DFT results

| compound | symmetry | system | theory | remark | result |
|---|---|---|---|---|---|
| C13H14N6O6 | #2 | - | HSE06 | - | calculated band gap 4.12 eV |
| Hg1 Th2 | #140 | - | r²SCAN | - | plasma frequency 3.97 eV; rms Fermi velocity 4.06 ×10⁵ m/s; resistivity times mean free path 13.8 ×10⁻¹⁶ Ω m²; lowest plasma frequency 3.69 eV; highest plasma frequency 4.49 eV; resistivity times mean free path along best axis 11.7 ×10⁻¹⁶ Ω m² |
| Pd2 Ti1 | #139 | at 20 GPa | PBEsol | - | calculated band gap 0.00 eV |
| Y4GeO8 | Pnma | interstitial Ge, in the growth that favours it most | r2SCAN with HSE06 band edges | further charges may be stable | formation energy with Fermi level at valence band top (charge +4) -6.28 eV; formation energy with Fermi level at valence band top (charge +3) -3.75 eV; formation energy with Fermi level at valence band top (charge +2) -1.66 eV; formation energy with Fermi level at valence band top (charge +1) 1.34 eV; formation energy with Fermi level at valence band top (charge 0) 3.99 eV |
| F6 Na1 Sr1 V1 | #19 | element: V | r2SCAN+U+V | - | mean U by linear response in r2SCAN 5.10 eV; mean V to the ligands by linear response in r2SCAN 2.28 eV |
| Hf1 Pt2 | #63 | - | r²SCAN | metallic, and in good metals electrons carry most of the heat | electronic thermal conductivity by Wiedemann Franz at 300 K 23 W/(m K); bulk over shear modulus 3.78; longitudinal sound speed 3.83 km/s; transverse sound speed 1.69 km/s; mean sound speed 1.91 km/s; Debye temperature 221 K; minimum lattice thermal conductivity 0.60 W/(m K) |
| TlSe-type thallium indium ditelluride | - | - | HSE06 | - | complexity factor of the electrons in HSE06 1.9; electron mass in HSE06, in the lightest direction 0.49 mₑ; electron mass in HSE06, in the heaviest direction 0.79 mₑ; least vertical distance from the electrons' band to the next, near its edge, in HSE06 0.85 eV; assured complexity factor of the electrons in HSE06 1.7; assured density-of-states mass of the electrons in HSE06 0.57 mₑ |
| CdMoTeO6 (cadmium telluromolybdate) | #113 | - | r2SCANh | - | formation energy -1.62 eV/atom |
| At1 H2 Na3 | #139 | -2% biaxial strain in the (001) plane | r²SCAN | - | static dielectric constant 9.8 |
| TlCrSnCl6 | P312 | - | r2SCAN+U+rVV10 | - | electron density of states mass 5.4 m_e; effective density of conduction states at 300 K 3.2e+20 per cm³; distance to the next conduction band of its spin 0.00 eV; hole mass 7.7 m_e; hole density of states mass 4.7 m_e; effective density of valence states at 300 K 2.6e+20 per cm³ |
| Al1 Ga2 Ge2 Rh1 Sc3 | #38 | - | r²SCAN | - | permittivity at 633 nm (ε1) 11; permittivity at 633 nm (ε2) 20 |
| GeSe2 (germanium diselenide) | #122 | - | HSE06 | - | volume 28.7 Å³/atom |
| Fe3 Ni4 Pt1 | #166 | neutral nickel vacancy defect (Vac(Ni)) (next to 6 Fe and 6 Ni), 32-atom cell | r2SCAN+rVV10 | - | density of states within about 0.4 eV of the Fermi level 0.792 states/eV per atom; spin polarisation near the Fermi level -66.06 %; largest spin moment on one atom 3.083 μB |
| interface of InAs0.5Sb0.5 with InAs0.375Sb0.625 (substrate: In0.5625Al0.4375Sb(001)) | - | - | HSE06 + spin-orbit coupling | a layer has next to no gap | electron barrier from the first layer into the second 0.028 eV; hole barrier from the first layer into the second -0.057 eV; calculated first layer's gap -0.005 eV; calculated second layer's gap -0.034 eV |
| Ga6 Sn1 Sr12 | #204 | - | r²SCAN | - | site moments (Sr) 0.06 μB; site moments (Ga) 0.06 μB |
| P3221 SiO2(10-10) on Pm-3m Sr3BiN(110) | - | - | r2SCAN+rVV10 | - | shortest distance across 1.67 Å; interface dipole 4.86 eV |
| B2 Mo2 Rh1 | #58 | - | r²SCAN | - | formation energy -0.44 eV/atom |
| Na2MnSiO4 (sodium manganese silicate) | #7 | - | r2SCAN+U | - | mean spins with what they induce (Mn) 5 μB |
| Ag1 Ba1 Mg1 | #139 | - | HSEsol | - | calculated band gap 0.00 eV |
| Ge1 Hg1 Li2 S2 Te2 | #5 | - | optPBE-vdW | - | formation energy -0.64 eV/atom |
| Hf1 N1 Sn1 Zr1 | #187 | - | r²SCAN | - | quadrupole coupling size (Zr) 9.49 MHz; highest NQR line (Zr) 2.85 MHz; field gradient Vzz (N) -0.12 ×10²¹ V/m²; field gradient's asymmetry (N) 0.00; quadrupole coupling size (N) 0.061 MHz; highest NQR line (N) 0.046 MHz |
| Ag3 As4 Ba2 Mg1 | #115 | - | r²SCAN | - | electrons per atom (filled shells, As 4p) 4.3; band centre from the Fermi level (filled shells, As 4p) -2.65 eV |
| Ca1 S4 Y4 | #12 | - | r²SCAN | - | plasma frequency 2.78 eV; rms Fermi velocity 3.62 ×10⁵ m/s; resistivity times mean free path 24.6 ×10⁻¹⁶ Ω m²; lowest plasma frequency 2.43 eV; highest plasma frequency 3.13 eV; resistivity times mean free path along best axis 19.1 ×10⁻¹⁶ Ω m² |
| Cu11V6O26 | P-1 | - | r2SCAN+U | - | formation energy -1.56 eV/atom |
| Cs2MnBr4 (cesium tetrabromomanganate(II)) | #62 | (100)-oriented surface, outermost layer Cs, subsurface Br and Cs | r2SCAN+U+rVV10 | - | moment within spheres of topmost atoms (Mn) 4.38 μB |
| P4/nmm SnO(001) on P-4m2 InGaP2(100) [zincblende (110)] | - | - | r2SCAN+rVV10 with HSE06 band edges | - | valence offset (film less substrate) 0.261 eV; conduction offset (film less substrate) -1.28 eV |
| Ag2 In2 La1 | #139 | - | r²SCAN | metallic, and in good metals electrons carry most of the heat | bulk over shear modulus 3.10; longitudinal sound speed 3.57 km/s; transverse sound speed 1.69 km/s; mean sound speed 1.91 km/s; Debye temperature 195 K; minimum lattice thermal conductivity 0.46 W/(m K) |
| C2 N1 O3 Sc6 | #12 | - | r²SCAN | - | elastic constant (C11) 381 GPa; elastic constant (C12) 92.2 GPa; elastic constant (C13) 86.5 GPa; elastic constant (C22) 381 GPa; elastic constant (C23) 87.1 GPa; elastic constant (C33) 360 GPa |
| Ga1 Pd1 Y1 | #189 | - | r²SCAN | - | electrons per atom (filled shells, Ga 4p) 2.3; band centre from the Fermi level (filled shells, Ga 4p) -2.45 eV |
| Cl6 Cu2 Sn1 | #146 | - | HSE06 | - | calculated least direct gap 2.18 eV; calculated band gap with spin-orbit coupling 2.11 eV; calculated least direct gap with spin-orbit coupling 2.12 eV |
| Hf3Pd7 | C2/m | - | r²SCAN | - | volume 16.3 Å³/atom |
| HfZrO4 (HZO) | #7 | magnesium–aluminum complex (Mg(Hf)–Al(Zr)), an ordered alloy | r²SCAN | the host may rearrange around Al_Zr–Mg_Hf(-1); Al_Zr–Mg_Hf can rearrange into a lower defect | binding energy (positive if they attract) (Al_Zr(0) + Mg_Hf(-1) → Al_Zr–Mg_Hf(-1)) 0.57 eV |